{"compound": "LiMgNi2H6", "space_group": "#225", "method": "r2SCAN meta-GGA", "volume of the unit cell [Å³]": 278.8, "number of formula units Z": 4}
{"compound": "Ta2RhPd", "space_group": "#123", "method": "PET-OMat-S (machine-learned potential)", "volume of the unit cell (4 atoms) [Å³]": 64.62}